Simulation summary

formula, space group, theory, static ε_r
Cs2HgClBr3, Immm, DFT (PBEsol), 11.9
Y2Se3, P-3m1, DFT-LDA, 21.8
CuAu-I ordered InGaAs2, P-4m2, r2SCAN and r2SCAN+rVV10, 15.1
Bi6MoO12, "R-3, rhombohedral", r2SCAN meta-GGA, 77.4